Calculated properties

AgAu2Cu2In4Pd3 in #156 was studied in DFT (PBEsol), where its conventional cell volume (Z = 1) equals 198.7 Å³.
Ca2O6SnTi in #14 was studied in r2SCAN meta-GGA, where its unit cell volume (Z = 2) equals 235.0 Å³.
NaO10SiSrTi2V in #5 was studied in r2SCAN meta-GGA, where its unit-cell volume (Z = 2) equals 393.0 Å³.
O4TiV in #119 was studied in MACE-MPA-0 (machine-learned potential), where its cell volume V equals 139.5 Å³ and its number of atoms in the cell equals 12.